Task: estimate the PET-OMat-S+D3(BJ) (machine-learned potential) result for CuIn3P2Te2 [P-4m2].
Answer: unit-cell volume 220.6 Å³ and number of atoms in the cell 8

Q: What does HSE06 hybrid DFT give for the sodium calcium bismuth oxide NaCaBiO₄ [Pnma]?
A: The unit-cell volume (28 atoms) is 378.6 Å³.

Q: What does r2SCAN meta-GGA give for AgCuZnSnTe₄ [I-4]?
A: The unit-cell volume (Z = 2) is 485.7 Å³.

Task: estimate the r2SCAN+U result for Cr₄Sb₃AsO₁₆ [Immm].
Answer: unit-cell volume (Z = 2) 503.0 Å³

Task: estimate the PET-OMat-S (machine-learned potential) result for the Mn-Fe-Pd compound Mn₅Fe₂Pd₇ [P4/mmm] (remark: not the ground state).
Answer: unit-cell volume (14 atoms) 208.5 Å³

Task: estimate the r2SCAN+rVV10 result for In2SiTe4 [I-4].
Answer: unit-cell volume (14 atoms) 500.1 Å³

Q: What does r2SCAN meta-GGA give for the sodium aluminum titanium oxide NaAl₃Ti₂O₉ [P-3]?
A: The unit-cell volume is 295.5 Å³, the number of formula units Z is 2 and the volume per atom is 9.850 Å³.

Q: What does r2SCAN meta-GGA give for the Ca-La-Sc compound Ca₂LaSc [P4mm]?
A: The unit-cell volume is 146.9 Å³, the number of formula units Z is 1 and the volume per atom is 36.72 Å³.

Q: What does HSE06 hybrid DFT give for HgCd₃TeSe₃ [R3m]?
A: The unit-cell volume (hexagonal axes, 24 atoms) is 735.5 Å³.

Q: What does Stillinger-Weber (force field) give for Zn₄SeS₂Te [I-4]?
A: The unit-cell volume is 364.9 Å³ and the number of formula units Z is 2.

Task: estimate the BEEF-vdW result for Mg2CdSnTe4 [P2/m].
Answer: unit-cell volume 236.4 Å³ and number of atoms in the cell 8

Task: estimate the MACE-MPA-0 (machine-learned potential) result for the lead tin telluride PbSn₄Te₅ [R-3m].
Answer: unit-cell volume (hexagonal axes) 998.8 Å³ and number of formula units Z 3

Q: What does DFT (PBEsol) give for the cobalt copper oxide CoCuO₄ [Cmmm]?
A: The unit-cell volume (12 atoms) is 108.7 Å³ and the volume per atom is 9.058 Å³.

Q: What does HSE06 hybrid DFT give for hafnium monosulfide [P6₃/mmc]?
A: The unit-cell volume is 67.37 Å³ and the number of formula units Z is 2.

Task: estimate the rVV10 result for V₄I₅Br₃ [Cm] (remark: not the ground state).
Answer: unit-cell volume 722.7 Å³, number of formula units Z 2 and volume per atom 30.11 Å³

Task: estimate the DFT (PBEsol) result for spinel MgRh₂O₄ [Fd-3m].
Answer: unit-cell volume (56 atoms) 620.0 Å³